DFT results

crystal & space group & method & volume of the conventional unit cell (hexagonal axes) [Å³] & number of formula units Z \\
\hline
Ni₂ScRuO₆ & R3 & r²SCAN+U & 315.9 & 3 \\